Calculated properties

| Crystal | Space group | Method | Result |
|---|---|---|---|
| BaAgSn | P6₃/mmc | r2SCAN meta-GGA | conventional cell volume 197.5 Å³; number of atoms in the cell 6; volume per atom 32.91 Å³ |
| rutile IrO₂ | - | DFT (PBEsol) | conventional cell volume 63.06 Å³; number of formula units Z 2 |
| Cs4Au2SbP | Amm2 | rMS-RPBEl | conventional cell volume 680.6 Å³; number of formula units Z 2; volume per atom 42.54 Å³ |
| Na3TaS4 | I-43m | r2SCAN meta-GGA | unit cell volume (16 atoms) 366.6 Å³ |
| MnAgIn₂Te₄ | I4̄2m | PET-OMat-S (machine-learned potential) | unit cell volume 563.4 Å³; number of formula units Z 2 |
| MnGa₄ | Im3̄m | optB86b-vdW | cell volume (10 atoms) 172.4 Å³ |
| BiCuOSe | P4/nmm | PBE+D3 | unit cell volume 136.1 Å³; number of atoms in the cell 8; volume per atom 17.01 Å³ |
| Cu3Au-type PtCu₃ | - | rev-vdW-DF2 | volume of the conventional unit cell (Z = 1) 51.77 Å³ |
| Cs2SeF6 | P-3m1 | r2SCAN meta-GGA | unit-cell volume 171.3 Å³; number of atoms in the cell 9 |
| Na₅InGe₂ | P2₁/m | DFT (PBEsol) | unit-cell volume 440.9 Å³; number of formula units Z 2; volume per atom 27.56 Å³ |
| SrCdSSe | R3m | HSE06 hybrid DFT | unit cell volume (hexagonal axes) 301.5 Å³; number of formula units Z 3; volume per atom 25.13 Å³ |
| cubic BaSnO3 | Pm-3m | rigid-ion Morse (force field) | unit-cell volume (Z = 1) 70.20 Å³ |